DFT results

FeTi2O2(PO4)2 (P21/c) by PBEsol+DMFT at 600 K with no U on the anions, paramagnetic, at long wavelengths → long-wavelength refractive index from DMFT 2.12